DFT results

Q: What does r2SCAN give for LiCuSc2Se4 (I-42m, tetragonal)?
A: The volume of the conventional unit cell (16 atoms) is 402.7 Å³ and the volume per atom is 25.17 Å³.

Q: What does PBEsol give for Sr2BiI (P4/mmm, tetragonal)?
A: The volume of the conventional unit cell (Z = 1) is 151.5 Å³.

Q: What does r2SCAN give for Ca6Ga2O (Fm-3m)?
A: The volume of the conventional unit cell is 924.7 Å³, the number of formula units Z is 4 and the volume per atom is 25.69 Å³.

Q: What does r2SCAN give for TiAg2 (Cmcm, orthorhombic) (remark: not the ground state)?
A: The volume of the conventional unit cell (Z = 4) is 202.0 Å³.

Q: What does r2SCAN give for In4Sn3O12 (P-1, triclinic)?
A: The volume of the conventional unit cell (Z = 2) is 462.8 Å³ and the volume per atom is 12.18 Å³.

Q: What does PBEsol give for Fe2GaB2 (Cmmm, orthorhombic)?
A: The volume of the conventional unit cell (Z = 2) is 89.82 Å³.

Task: estimate the MACE-MPA-0 (machine-learned potential) result for ZrPdSn (F-43m).
Answer: volume of the conventional unit cell (Z = 4) 261.1 Å³ and volume per atom 21.76 Å³

Q: What does r2SCAN give for CsNaH2S2 (I4/m, tetragonal)?
A: The volume of the conventional unit cell is 562.1 Å³ and the number of atoms in the cell is 24.

Q: What does PET-OMat-S (machine-learned potential) give for B2 AlPd?
A: The volume of the conventional unit cell (Z = 1) is 29.11 Å³ and the volume per atom is 14.56 Å³.

Q: What does PBEsol give for In3GaSbP3 (Amm2, orthorhombic)?
A: The volume of the conventional unit cell is 417.5 Å³ and the number of atoms in the cell is 16.

Q: What does r2SCAN give for TiCoAs2 (P-3m1, trigonal)?
A: The volume of the conventional unit cell (Z = 1) is 62.52 Å³.

Q: What does r2SCAN give for Tl2MnSnTe4 (I-42m)?
A: The volume of the conventional unit cell (Z = 2) is 533.3 Å³.